{"formula": "CaY2PdO6", "sg": "P21/c", "xc": "DFT-HSE06", "computed band gap [eV]": 3.5}
{"formula": "NaPt3Si2", "sg": "Imma", "xc": "DFT-r2SCAN", "density [g/cm³]": 11.10, "cohesive energy [eV/atom]": 5.30, "states at Fermi level [per eV per atom]": 0.393}
{"formula": "YAuSn", "sg": "P63mc", "xc": "r2SCAN+SOC", "remark": "The undoped crystal's own electrons and holes change the coefficient by 10 μV/K or more up to 10²⁰ per cm³ at 300 K, up to 10²⁰ at 600 K and up to 10²⁰ at 900 K, and the second set's often at heavier doping and lower temperature too. Those values, of which some even have their sign reversed, hang on the overlap, and on giving electrons and holes the same relaxation time. r2SCAN can close a real gap. HSE06 gives these bands no gap", "undoped carriers of each sign (300 K) [per cm³]": 2.2e+20, "undoped carriers of each sign (600 K) [per cm³]": 2.5e+20, "undoped carriers of each sign (900 K) [per cm³]": 3e+20}
{"formula": "YScIr", "sg": "C2/m", "case": "193Ir Mössbauer spectrum", "xc": "DFT-r2SCAN", "isomer shift against Ir metal (Ir) [mm/s]": 2.54}
{"formula": "LiPb2Br4Cl", "sg": "C2/m", "xc": "r2SCAN+rVV10", "energy of formation [eV per atom]": -1.3}
{"formula": "V3FeRu", "sg": "C2/m", "xc": "r2SCAN+SOC", "magnetic anisotropy constant [MJ/m³]": 0.13, "magnetic anisotropy energy [meV per magnetic atom]": 0.018, "magnetic anisotropy field [T]": 1.0, "magnetic hardness parameter": 1.27, "bound on the energy product [kJ/m³]": 20, "spin magnetisation [T]": 0.32}
{"formula": "ordered Si0.5Ge0.5N2", "sg": "P21/c", "xc": "RPA@r2SCAN", "energy of mixing from SiN2 and GeN2 in the Pa-3 structure [meV/atom]": 14.63}
{"formula": "magnesium orthostannate", "sg": "P4122", "xc": "DFT-r2SCAN", "energy of formation [eV per atom]": -2.5}
{"formula": "CsKTl2Cl4", "sg": "P2/m", "xc": "r2SCAN+rVV10", "computed least direct gap [eV]": 3.64, "computed band gap with spin-orbit coupling [eV]": 3.30}
{"formula": "Mg2RuIrZn2", "sg": "Cm", "case": "superlattice, 2/2 stacking", "xc": "PBEsol+DMFT", "largest lasting moment of a d shell in the paramagnet [μB]": 0.335, "largest instantaneous moment of a d shell [μB]": 1.388, "mass enhancement of the quasiparticles": 1.344}
{"formula": "strontium metasilicate", "sg": "P212121", "xc": "DFT-r2SCAN", "elastic constant (C11) [GPa]": 124, "elastic constant (C12) [GPa]": 44.1, "elastic constant (C13) [GPa]": 31.1, "elastic constant (C22) [GPa]": 121, "elastic constant (C23) [GPa]": 36.8, "elastic constant (C33) [GPa]": 111}
{"formula": "LiBrO4·3H2O", "sg": "P63mc", "case": "free carriers (electrons)", "xc": "r2SCAN+SOC", "Seebeck coefficient at 900 K (doping 1e+18 per cm³) [μV/K]": -627, "Seebeck coefficient at 900 K (doping 1e+19 per cm³) [μV/K]": -429, "Seebeck coefficient at 900 K (doping 1e+20 per cm³) [μV/K]": -237, "Seebeck coefficient at 900 K (doping 1e+21 per cm³) [μV/K]": -73}
{"formula": "Pd3Pt2Zn", "sg": "Cmmm", "xc": "DFT-r2SCAN", "unscreened plasma energy of free electrons [eV]": 5.51, "least unscreened plasma energy over polarisations [eV]": 4.77, "plasmonic quality −ε1/ε2 at 633 nm": 0.88, "sunlight absorbed by an opaque piece [%]": 26, "daylight through a 10 nm film [%]": 22, "width of hyperbolic range [eV]": 0.00}
{"formula": "Sr2Lu2Cu2Se3S3", "sg": "Cm", "xc": "DFT-HSE06", "density [g/cm³]": 6.020, "mean distance to the nearest neighbour [Å]": 2.546, "lattice constant a [Å]": 13.29, "lattice constant b [Å]": 3.978, "lattice constant c [Å]": 10.28, "β of the conventional cell [°]": 91.17}
{"formula": "stillwellite-type calcium borophosphate", "xc": "DFT-r2SCAN", "elastic constant (C11) [GPa]": 199, "elastic constant (C12) [GPa]": 77.1, "elastic constant (C13) [GPa]": 45.1, "elastic constant (C33) [GPa]": 230, "elastic constant (C44) [GPa]": 47.0, "elastic constant (C14) [GPa]": -2.9}
{"formula": "Pd4Cu", "sg": "I4/mmm", "xc": "DFT-r2SCAN", "unscreened plasma energy of free electrons [eV]": 6.09, "least unscreened plasma energy over polarisations [eV]": 5.70, "lowest plasmon [eV]": 7.74, "plasmonic quality −ε1/ε2 at 633 nm": 0.79, "sunlight absorbed by an opaque piece [%]": 27, "daylight through a 10 nm film [%]": 24}
{"formula": "barium zirconium oxide", "sg": "R-3c", "case": "point defect Zr(Ba)", "xc": "r2SCAN with HSE06 band edges", "remark": "further charges may be stable", "emission width at 300 K (hole capture at charge +1) [eV]": 0.61}
{"formula": "PtSe2(0001) (P-3m1) on MgSe(100) (Fm-3m)", "xc": "r2SCAN+rVV10", "shortest distance across [Å]": 3.16, "interface dipole [eV]": 0.299}
{"formula": "Hf2PSe2 (0001) surface", "sg": "R-3m", "xc": "r2SCAN+D4", "work function [eV]": 5.2}
{"formula": "BaCo2O4", "sg": "Pmmn", "xc": "DFT-HSE06", "computed least direct gap [eV]": 3.94, "computed band gap with spin-orbit coupling [eV]": 3.71}
{"formula": "osmium(IV) chloride", "sg": "Cmmm", "xc": "rev-vdW-DF2", "volume [Å³ per atom]": 23}
{"formula": "Mg2MnTaN4", "sg": "P2/m", "xc": "r2SCAN+SOC", "orbital moments (spins along [302], Ta) [μB]": -0.005, "orbital moments (spins along b, Ta) [μB]": -0.004}
{"formula": "TlLuTe2", "sg": "R-3m", "case": "(10-17) surface", "xc": "r2SCAN+rVV10", "surface energy [J/m²]": 0.4}
{"formula": "Mg2NiZn2", "sg": "Ibam", "xc": "DFT-r2SCAN", "width of hyperbolic range [eV]": 0.00, "mean interband ε2 from 800 to 2500 nm": 68}
{"formula": "MoCu", "sg": "Pnma", "xc": "DFT-PBEsol", "density of states within about 0.4 eV of the Fermi level [states/eV per atom]": 0.684, "energy relative to the Pmma structure [meV/atom]": 11.01}
{"formula": "Bi4GeTe7", "sg": "P-3m1", "xc": "LAK", "energy of formation [eV per atom]": -0.1, "measured": "formation enthalpy -191 kJ/mol"}
{"formula": "InMnGaF6", "sg": "P312", "xc": "DFT-PBEsol", "elastic constant C33 [GPa]": 34.49, "elastic constant C44 [GPa]": 10.07, "largest spin moment on one atom [μB]": 4.352, "Poisson's ratio (Hill average)": 0.360, "longitudinal speed of sound in a polycrystal [km/s]": 3.629, "transverse speed of sound in a polycrystal [km/s]": 1.699}
{"formula": "MnPtPdNi5", "sg": "P4/mmm", "xc": "DFT-PBEsol", "density of states within about 0.2 eV of the Fermi level [states/eV per atom]": 1.475, "spin polarisation near the Fermi level [%]": -23.85, "largest spin moment on one atom [μB]": 3.107, "orbital moment of the most magnetic element [μB]": 0.006}
{"formula": "MgCu", "sg": "Pm-3m", "xc": "DFT-r2SCAN", "shear modulus [GPa]": 41.8, "Young's modulus [GPa]": 106, "Poisson ratio": 0.27, "density [g/cm³]": 4.81, "hydrostatic bulk modulus [GPa]": 77.0, "universal anisotropy index": 2.3}
{"formula": "BeGa2SbAsTe", "sg": "P3m1", "xc": "r2SCAN+rVV10", "net moment [μB per atom]": 0.0}
{"formula": "SrLaAgSe3", "sg": "Pnma", "xc": "r2SCAN+rVV10", "elastic constant (C44) [GPa]": 29.2, "elastic constant (C55) [GPa]": 17.9, "elastic constant (C66) [GPa]": 24.2}
{"formula": "Rh5In4Sn", "sg": "P4/mmm", "xc": "DFT-r2SCAN", "interband ε2 (3 eV)": 10, "interband ε2 (5 eV)": 8.1}